DFT results

LaFe3Al2 (No. 191) by DFT (r2SCAN) → ωp 2.61 eV, square root of the mean-square Fermi velocity 3.09 ×10⁵ m/s, electrical resistivity times electron MFP 23.2 ×10⁻¹⁶ Ω m², lowest plasma frequency ωp 2.43 eV, largest principal plasma frequency 2.70 eV, resistivity–mean free path product along the best axis 22.1 ×10⁻¹⁶ Ω m²
Cs3InF6 (No. 139) by DFT-PBEsol → average volume per atom 23.3 Å3/atom
delafossite LuAgO2 (No. 166), at 600 K by DFT (r2SCAN) → cubic anharmonicity of the forces at classical thermal amplitudes as a percentage of the harmonic term 28, 4ph percentage of the scattering rate of heat-carrying modes 33, percentage of lattice thermal conductivity from wave-like tunnelling 4
SrTa4S8 (No. 2) by hybrid DFT (HSE06) → calculated energy gap 0.00 eV
RbSnVCl6 (No. 149) by r²SCAN+U+rVV10 → conduction-band density-of-states effective mass 4.5 m_e, effective density of states for electrons at T = 300 K 2.4e+20 cm⁻³, energy distance to the next-lowest conduction band with the same spin orientation 1.53 eV, ΔE from CBM to opposite-spin CBM 1.47 eV, valence-band hole effective mass 2.4 m_e, hole density-of-states effective mass 2.8 m_e
Tl2PdAs2Se6 (No. 147) by r²SCAN+rVV10 → Tl 6s orbital occupancy per atom 1.9, mean energy of the filled thallium 6s states measured from the valence band edge -4.71 eV, Tl 6p orbital occupancy per atom 1.0, Pd 4d orbital occupancy per atom 8.7, mean energy of the filled palladium 4d states measured from the valence band edge -4.01 eV, As 4s orbital occupancy per atom 1.7
LiSr3Be3(BO3)3F4 (No. 160) by DFT (r2SCAN) → vib. free energy (50 K) 93 meV/atom, vib. free energy (100 K) 91 meV/atom, vib. free energy (200 K) 83 meV/atom, vib. free energy (298 K) 69 meV/atom, vib. free energy (600 K) -5 meV/atom, vib. free energy (1000 K) -155 meV/atom
Fr2Pd3US6 (Fmmm) by r²SCAN+rVV10 → net magnetization 0.072 T
Ba3Au2Al3 (No. 63) by DFT (r2SCAN) → density of electronic states at εF 0.61 per eV per atom
Li3SbSe4 (No. 121) by DFT (r2SCAN) → modulus of elasticity in shear 11 GPa, modulus of elasticity 29 GPa
La3Ag2Sn (No. 65) by DFT (r2SCAN) → mean Bader atomic volume of lanthanum 25.4 Å³, mean Bader atomic volume of silver 30.5 Å³, mean Bader atomic volume of tin 36.7 Å³
CuScTe2 (No. 10) by r²SCAN+rVV10 → C44 31.9 GPa, C55 22.4 GPa, C66 26.8 GPa, C15 4.6 GPa, C25 8.8 GPa, C35 -4.9 GPa